Within PET-MAD-S 1.6 (machine-learned potential), Ag2PbSiO4 (space group I-4) (at a pressure of 12 GPa) is found to have a volume of 13 Å³ per atom.
ScPd2Zn9 (space group R-3m) was studied in DFT-r2SCAN, where its mean Bader charge (Sc) equals 1.55 e, its mean Bader charge (Pd) equals -0.44 e and its mean Bader charge (Zn) equals -0.07 e.
Within DFT-PBEsol, CoAuIn (space group Imma) is found to have an energy of formation of 0.1 eV per atom.
Ba4CaSb3O12 (space group Im-3m) was studied in DFT-r2SCAN, where its electrons per atom (filled shells, Ba 5p) equals 5.9, its band centre from the Fermi level (filled shells, Ba 5p) equals -13.88 eV, its electrons per atom (filled shells, Sb 5s) equals 0.9, its band centre from the Fermi level (filled shells, Sb 5s) equals -10.00 eV, its electrons per atom (filled shells, Sb 5p) equals 1.1 and its band centre from the Fermi level (filled shells, Sb 5p) equals -7.46 eV.
YScTe2Se2 (space group P2_1/c) (temperature: 300) was studied in DFT-r2SCAN, where its lattice thermal conductivity in its best direction at 300 K by the Boltzmann equation in r2SCAN equals 1.33 W/(m K), its mean lattice thermal conductivity with one isotope of each element at 300 K by the Boltzmann equation in r2SCAN equals 1.04 W/(m K), its share of the heat-carrying phonons' scattering that is by four-phonon collisions at 300 K by the Boltzmann equation in r2SCAN equals 6.8 %, its free path beyond which half of the heat is carried at 300 K by the Boltzmann equation in r2SCAN equals 15.6 nm, its lattice thermal conductivity along a at 300 K by the Boltzmann equation in r2SCAN equals 1.28 W/(m K) and its lattice thermal conductivity along b at 300 K by the Boltzmann equation in r2SCAN equals 0.71 W/(m K).
YInS2 (space group R-3m) was studied in DFT-HSE06, where its volume equals 26 Å³ per atom.
Rb4YbI6 (space group R-3c) was studied in r2SCAN+rVV10, where its bulk over shear modulus equals 1.70, its longitudinal sound speed equals 2.33 km/s, its transverse sound speed equals 1.34 km/s, its mean sound speed equals 1.49 km/s, its Debye temperature equals 125 K and its minimum lattice thermal conductivity equals 0.22 W/(m K).
PtAuIn4 (space group P4/mmm) was studied in DFT-r2SCAN, where its states at the Fermi level per eV per atom of its element (Pt 5d) equals 0.19, its states at the Fermi level per eV per atom of its element (Au 5d) equals 0.071, its states at the Fermi level per eV per atom of its element (In 5s) equals 0.076 and its states at the Fermi level per eV per atom of its element (In 5p) equals 0.32.
Within r2SCAN+U, CoGeO3 (space group R-3) is found to have a calculated band gap of 3.1 eV.
Within DFT-r2SCAN, Bi3Sb2Se (space group P-3m1) is found to have an energy of formation of 0.0 eV per atom.
Ba3MnRu2O9 (space group P-3m1) was studied in r2SCAN+U, where its mean electron mass equals 6.70 electron masses.
ordered Hg0.2Cd0.8S (space group R3m) was studied in r2SCAN+rVV10, where its electron density of states mass equals 0.12 m_e, its effective density of conduction states at 300 K equals 1.1e+18 per cm³, its distance to the next conduction band equals 1.10 eV, its hole mass equals 1.1 m_e, its hole density of states mass equals 2.0 m_e and its effective density of valence states at 300 K equals 7.3e+19 per cm³.
Within DFT-PBEsol, stannite Cu2CdSnSe4 ([001] axis strained uniaxially by +4.5%) is found to have a lowest optical phonon at the zone centre (negative if imaginary) of 48.89 cm⁻¹.
Within r2SCAN+rVV10, a (010)-oriented surface of BeGaAsTe (space group Pmn2_1) (against: water) is found to have a surface semilocal ionisation energy of 5.17 eV and a surface semilocal electron affinity of 3.38 eV.
A two-dimensional structure of Sn2PtS6 (space group C2/m) (1L) was studied in rev-vdW-DF2, where its cleavage energy equals 0.3 J/m².
Pb2SnTi3O9 (space group Cmmm) was studied in LAK, where its onset of strong absorption (10 per μm) equals 3.194 eV, its reflectance at 589 nm equals 23.99 %, its refractive index at 589 nm equals 2.920, its extinction coefficient at 589 nm equals 0.010, its refractive index at 193 nm equals 2.151 and its extinction coefficient at 193 nm equals 2.055.
MgPt6Ga (space group P4/mmm) was studied in DFT-PBEsol, where its density of states within about 0.2 eV of the Fermi level equals 0.672 states/eV per atom, its shear modulus (Hill average) equals 91.58 GPa, its Young's modulus (Hill average) equals 242.5 GPa, its elastic constant C11 equals 311.7 GPa, its elastic constant C12 equals 186.4 GPa and its elastic constant C13 equals 188.8 GPa.
CuCdAlTe3 (space group Cm) was studied in r2SCAN + spin-orbit coupling, where its r2SCAN gap with the coupling equals 0.92 eV.
Within DFT-r2SCAN, SrGa2P2 (space group R-3m) is found to have a mean electron mass of 0.36 electron masses.
TiNi2Al3 (space group P4/mmm) was studied in DFT-r2SCAN, where its field gradient Vzz (Ti) equals 3.35 ×10²¹ V/m², its field gradient's asymmetry (Ti) equals 0.00, its quadrupole coupling size (Ti) equals 20.0 MHz, its highest NQR line (Ti) equals 4.29 MHz, its field gradient Vzz (Ni) equals 1.06 ×10²¹ V/m² and its field gradient's asymmetry (Ni) equals 0.00.
Cu on the Ti site in ordered PbZr0.5Ti0.5O3 (space group R3m) was studied in r2SCAN with HSE06 band edges, where its zero phonon line (electron capture at charge -1) equals 2.40 eV, its relaxation energy (electron capture at charge -1) equals 0.88 eV, its mean phonon energy (electron capture at charge -1) equals 64 meV, its classical barrier to nonradiative capture (electron capture at charge -1) equals 0.66 eV, its emission peak if radiative (electron capture at charge -1) equals 1.52 eV and its emission width at 300 K (electron capture at charge -1) equals 0.61 eV.
Sr4Zn2AlSi5 (space group P-6m2) was studied in DFT-r2SCAN, where its elastic constant (C11) equals 117 GPa, its elastic constant (C12) equals 47.4 GPa, its elastic constant (C13) equals 18.4 GPa, its elastic constant (C33) equals 95.7 GPa and its elastic constant (C44) equals 36.8 GPa.
Within r2SCAN+rVV10, RbCaSb (space group P4/nmm) is found to have a volume of 40 Å³ per atom.
Sr3Fe2MoO9 (space group C2/m) was studied in r2SCAN+U, where its volume equals 12 Å³ per atom.
PaPuBr5 (space group P21/m) was studied in r2SCAN+rVV10, where its energy of formation equals -1.7 eV per atom.
Within DFT-r2SCAN, SrMg2(AsO4)2 (space group P-1) is found to have a rms displacement at 298 K (As, a) of 0.065 Å, a rms displacement at 298 K (As, b) of 0.078 Å, a rms displacement at 298 K (As, c) of 0.074 Å, a rms displacement at 298 K (O, a) of 0.092 Å, a rms displacement at 298 K (O, b) of 0.101 Å and a rms displacement at 298 K (O, c) of 0.096 Å.
Within DFT-PBEsol, NbZrTi2N4 (space group Pmm2) is found to have a lowest optical phonon at the zone centre (negative if imaginary) of 198.9 cm⁻¹, an electron-phonon coupling constant λ of 0.453 and an electrons' mean free path at 300 K of 5.058 nm.
Within r2SCAN+rVV10, HfRu (100) on Sr3SiO (010) (remark: this method failed a lab check: work of separation) is found to have a work of separation of 1.56 J/m².
Within r2SCAN+U, MnFeTi(PO4)3 (space group R3c) is found to have a bulk over shear modulus of 2.33, a longitudinal sound speed of 8.21 km/s, a transverse sound speed of 4.29 km/s, a mean sound speed of 4.80 km/s, a Debye temperature of 618 K and a minimum lattice thermal conductivity of 1.7 W/(m K).
ordered Mg2PtIn0.5Al0.5 (space group P-6m2) was studied in DFT-r2SCAN, where its absorption of a small sphere in water (400 to 700 nm) equals 21 μm²/μm³ and its absorption of a small sphere in water (700 to 1350 nm) equals 6.4 μm²/μm³.
Ti5B2As (space group I4/mcm) was studied in DFT-r2SCAN, where its nearest neighbours (B–B) equals 1.89 Å, its nearest neighbours (Ti–B) equals 2.34 Å and its nearest neighbours (Ti–As) equals 2.63 Å.
Within DFT-r2SCAN, Ho3TaO7 (space group C222_1) is found to have an electron mass (along c) of 0.86 m_e, an electron mass (along b) of 2.4 m_e and an electron mass (along a) of 3.7 m_e.